Computed values

Q: What does r2SCAN+U and HSE06 give for AlVAsO6 (space group P42nm)?
A: The largest shear thickness coupling k2 is 0.3 %, the largest clamped film e31f is 0.44 C/m² and the largest harvesting figure is 1.1 GPa.

Q: What does r²SCAN give for Al4CON2 (space group I-42m)?
A: The largest shear thickness coupling k2 is 0.9 %, the largest clamped film e31f is 0.35 C/m² and the largest harvesting figure is 1.5 GPa.

Q: What does r²SCAN give for TiBaTeO6 (space group P312)?
A: The largest shear thickness coupling k2 is 0.1 %, the largest clamped film e31f is 0.12 C/m² and the largest harvesting figure is 0.12 GPa.

Task: estimate the r²SCAN result for Ag3P11 (space group Cm).
Answer: largest shear thickness coupling k2 0.4 %, largest clamped film e31f 0.17 C/m² and largest harvesting figure 0.3 GPa

Task: estimate the r2SCAN and PBEsol+U result for Ag2FeSnS4 (space group I-42m).
Answer: largest shear thickness coupling k2 1.6 %, largest clamped film e31f 0.22 C/m² and largest harvesting figure 0.5 GPa

Task: estimate the r²SCAN result for InO2H (space group Pmn21).
Answer: largest shear thickness coupling k2 2.3 %, largest clamped film e31f 0.55 C/m² and largest harvesting figure 3.8 GPa

Q: What does r²SCAN give for ZnBeSi2P4 (space group I-4)?
A: The largest shear thickness coupling k2 is 0.2 %, the largest clamped film e31f is 0.11 C/m² and the largest harvesting figure is 0.1 GPa.

Task: estimate the r²SCAN result for HfZnN2 (space group P3m1).
Answer: largest shear thickness coupling k2 9.2 %, largest clamped film e31f 2.79 C/m² and largest harvesting figure 20.0 GPa

Task: estimate the r2SCAN+rVV10 and r2SCAN result for Bi2CaBa2 (space group Cmc21).
Answer: largest shear thickness coupling k2 3.8 %, largest clamped film e31f 0.39 C/m² and largest harvesting figure 1.1 GPa

Task: estimate the r²SCAN result for In6Ba4O13 (space group Iba2).
Answer: largest shear thickness coupling k2 2.5 %, largest clamped film e31f 0.57 C/m² and largest harvesting figure 2.4 GPa

Q: What does r²SCAN give for BiAlPt2Zr2 (space group I-42d)?
A: The largest shear thickness coupling k2 is 0.0 %, the largest clamped film e31f is 0.07 C/m² and the largest harvesting figure is 0.02 GPa.

Q: What does r²SCAN give for AlRhZrMg (space group F-43m)?
A: The largest shear thickness coupling k2 is 3.5 %, the largest clamped film e31f is 1.07 C/m² and the largest harvesting figure is 3.3 GPa.